Calculated properties

| Formula | Space group | Method | Remark | Result |
|---|---|---|---|---|
| ScSbCr2O6 | No. 146 | DFT-HSE06 | not the ground state | unit-cell volume (hexagonal axes) 332.3 Å³; number of formula units Z 3 |
| Hf2Ta2Fe2C | No. 119 | DFT-PBE | - | cell volume 833.8 Å³; number of atoms in the cell 56 |
| Hg2BeTe3 | Cmc21 | r²SCAN+rVV10 | - | conventional cell volume (24 atoms) 717.8 Å³ |
| La5Si2Te2 | Cmce | DFT-r2SCAN | - | cell volume 1092 Å³; number of formula units Z 4 |